Calculated properties

Br₃NaNb₂O₄ (Cmm2, #35) by rev-vdW-DF2 -> unit-cell volume (20 atoms) 433.4 Å³, volume per atom 21.67 Å³
chalcopyrite CuInSe2 (I-42d) by rev-vdW-DF2 -> unit-cell volume (16 atoms) 399.4 Å³
Hg8S6TeSe (Cm) by HSE06 -> unit-cell volume 877.3 Å³, number of atoms in the cell 32
F₂N₂Ti₃ (R3̄m, #166) by r2SCAN -> unit-cell volume (hexagonal axes) 227.0 Å³, number of formula units Z 3, volume per atom 10.81 Å³
Al₆C₆CaMg₂ (P3̄1m, #162) by PBEsol -> unit-cell volume 179.3 Å³, number of atoms in the cell 15
rock-salt tin(II) telluride (Fm3̄m, #225) by PET-MAD-S 1.6 (machine-learned potential) -> unit-cell volume 260.7 Å³, number of atoms in the cell 8
Ge₂PbSn₃ (P3m1, #156) by PBE -> unit-cell volume 201.1 Å³, number of atoms in the cell 6, volume per atom 33.51 Å³
YNi9Si4 (I4/mcm) by r2SCAN -> unit-cell volume (56 atoms) 672.0 Å³, volume per atom 12.00 Å³
TaF₄ (tantalum tetrafluoride) (I4/mmm, #139) by r2SCAN+rVV10+SOC -> unit-cell volume 127.3 Å³, number of atoms in the cell 10, volume per atom 12.73 Å³
GeIn₂Na₂S₆ (Cc, #9) by BLYP -> unit-cell volume (Z = 4) 1248 Å³, volume per atom 28.37 Å³
MgMnNi₄O₇ (C2/m, #12) by HSE06 -> unit-cell volume 496.1 Å³, number of formula units Z 4
GeInLi₂Sr (I4mm, #107) by PBEsol -> unit-cell volume 232.9 Å³, number of formula units Z 2